Ta4VWRu2 [I4/mmm] | r²SCAN+rVV10 | highest ν_NQR(⁵¹V): 0.79 MHz